crystal, space group, system, theory, result
CaGa₂Se₂Te₂, Cccm, +3.6% (001) biaxial strain, r²SCAN, directionally averaged hole effective mass (harmonic mean) 0.600 m_0; total energy per atom referenced to zero strain 17.95 meV/atom; average in-plane stress (tensile positive) 2.613 GPa
Sr2AsCl, R-3m, -, DFT-LDA, K_0 37 GPa
C₄MoNb₂Ti, I-4m2, -, PET-MAD-S 1.6 (machine-learned potential), formation energy from the elements -0.6 eV per atom
AgAlSiTe4, I-4, -, SG4, directionally averaged hole effective mass (harmonic mean) 0.241 m_0